According to r²SCAN, Sc2Nb2AlC2Cl [P-6m2] has a ρ of 5.06 g/cm^3, an energy above the convex hull of competing phases of 36 meV/atom, a cohesive energy per atom of 6.11 eV atom⁻¹ and a total density of states (TDOS) at EF of 0.19 per eV per atom.
At the r²SCAN+rVV10 level, Ta3W4Si14 [C222] (no spin) shows a ρ of 9.62 g/cm^3, a cohesive energy per atom of 6.36 eV atom⁻¹ and a total density of states (TDOS) at EF of 0.194 per eV per atom.
According to r²SCAN+D4, neodymium dioxymonocyanamide [P-3m1] has a ρ of 5.47 g/cm^3 and an energy above the convex hull of competing phases of -66 meV/atom.
At the r²SCAN level, BiInO3 [C2/c] shows a ρ of 8.43 g/cm^3, an energy above the convex hull of competing phases of 30 meV/atom and a cohesive energy per atom of 4.18 eV atom⁻¹.
At the r²SCAN+rVV10 level, CaCd2P2 [P-3m1] shows a ρ of 4.91 g/cm^3, an energy above the convex hull of competing phases of -111 meV/atom and a cohesive energy per atom of 3.11 eV atom⁻¹. Experimentally, it has a density of 4.87 g/cm³ (CaAl2Si2 type, X-ray density, X-ray diffraction).
At the r²SCAN level, Fe5Co3 [Im-3m] shows a ρ of 8.30 g/cm^3, an energy above the convex hull of competing phases of -1 meV/atom, a cohesive energy per atom of 4.87 eV atom⁻¹ and a total density of states (TDOS) at EF of 0.24 per eV per atom.
At the r²SCAN+rVV10 level, amorphous Ti0.39Al0.37Hf0.24Ox (remark: a learned potential made the glass) shows a mass density of 5.162 g/cm^3, a Young's modulus of 141.080 GPa, a mean number of nearest neighbours around a cation of 5.435, a mean bond length of 1.951 angstrom and an energy of formation from the elements of -3.363 eV atom⁻¹.
According to optB88-vdW, Tl3GeTe3 [R-3] has a ρ of 6.55 g/cm^3 and an energy above the convex hull of competing phases of 114 meV/atom. In experiments on Tl3GeTe3 (triclinic, P-1), the density is 7.68 g/cm³ (X-ray density).
At the r²SCAN level, Y5Ir4Cu [P4/mmm] shows a ρ of 10.5 g/cm^3.
At the r²SCAN+rVV10 level, CdInSeI [R3m] shows a ρ of 5.33 g/cm^3 and a cohesive energy per atom of 2.52 eV atom⁻¹.
According to r²SCAN+D3(BJ), C5H3Cl2HgI2As [C2/c] has a ρ of 3.635 g/cm^3, a mean distance to the closest neighbouring atom of 1.607 angstrom, an a-axis lattice constant of 29.37 angstrom, a b of 4.317 angstrom, a c-axis length of 20.17 angstrom and an interaxial angle β in the conventional cell of 108.6 degrees.
At the r²SCAN level, Mg2PbGeBi4 [I-4] shows a ρ of 6.565 g/cm^3, a mean distance to the closest neighbouring atom of 2.816 angstrom, an a-axis lattice constant of 6.686 angstrom, a c-axis length of 13.18 angstrom and a mean Bi-site bond distance (CN = 4) of 2.884 angstrom.
According to r²SCAN+rVV10, amorphous Ta0.64Nb0.27Si0.09Ox (remark: a learned potential made the glass) has a mass density of 6.27 g/cm^3.
According to r²SCAN, ScAgC [Ama2] has a ρ of 6.24 g/cm^3, an energy above the convex hull of competing phases of 32 meV/atom, a cohesive energy per atom of 5.21 eV atom⁻¹ and a total density of states (TDOS) at EF of 0.31 per eV per atom.
At the r²SCAN level, CoRuSi2 [P4/mmm] shows a ρ of 7.78 g/cm^3, an energy above the convex hull of competing phases of 112 meV/atom, a cohesive energy per atom of 5.55 eV atom⁻¹ and a total density of states (TDOS) at EF of 0.17 per eV per atom.
According to r²SCAN, amorphous Mn41Co40B19 (remark: a learned potential made the glass) has a mass density of 7.20 g/cm^3.